Calculated properties

Crystal & Space group & Functional & Result \\
\hline
Sr2ZrTaO6 & Fm-3m & r2SCAN+D3(BJ)-ATM & cell volume V (40 atoms) 544.0 Å³; volume per atom 13.60 Å³ \\
InPb₂BiO₆ (indium lead bismuth oxide) & Fm3̄m & SevenNet-l3i5 (machine-learned potential) & volume of the conventional unit cell (40 atoms) 610.3 Å³; volume per atom 15.26 Å³ \\
Ag4Au2TaNbSe8 & P-4m2 & PET-MAD-S 1.6 (machine-learned potential) & unit-cell volume (16 atoms) 467.4 Å³ \\
TaNiCu₂ intermetallic & Pmmn & EAM (force field) & volume of the conventional unit cell (8 atoms) 99.90 Å³ \\
B2 AuZn & Pm-3m & r2SCAN+rVV10 & conventional cell volume (Z = 1) 30.91 Å³ \\
Zr₂Zn intermetallic & I4/mmm & r2SCAN & unit cell volume (Z = 2) 122.4 Å³; volume per atom 20.40 Å³ \\
digallium triselenide (Ga₂Se₃) & R3̄c & PBE & unit cell volume (hexagonal axes) 687.7 Å³; number of formula units Z 6; volume per atom 22.92 Å³ \\
TiMnFeAl intermetallic & F4̄3m & r2SCAN & cell volume 220.0 Å³; number of formula units Z 4 \\
Sr5O3 & Pmmn & r2SCAN & cell volume V (Z = 10) 2074 Å³ \\
MgAl₂N₂ (magnesium aluminum nitride) & R3̄m & r2SCAN & volume of the unit cell (hexagonal axes) 168.9 Å³; number of atoms in the cell 15 \\
InAlSb2 & P-4m2 & r2SCAN+rVV10 & unit cell volume 127.2 Å³; number of atoms in the cell 4 \\
Br₂I₅Rb₃Sn₂ & I4/mmm & r2SCAN+rVV10 & cell volume V (24 atoms) 1105 Å³ \\
PdGaCl₆ (palladium gallium chloride) & P1̄ & PET-OMAD-S (machine-learned potential) & volume of the conventional unit cell 167.8 Å³; number of atoms in the cell 8 \\
Fe₃Ni₂ intermetallic & I4/mmm & PET-OMat-S (machine-learned potential) & unit-cell volume (10 atoms) 113.1 Å³ \\
tetragonal AuBr₃Cs perovskite & I4/mmm & PET-OMat-S (machine-learned potential) & unit cell volume (Z = 4) 749.0 Å³; volume per atom 37.45 Å³ \\
BaGeLi₂O₄ & I4̄2m & PBEsol & unit-cell volume (16 atoms) 205.0 Å³ \\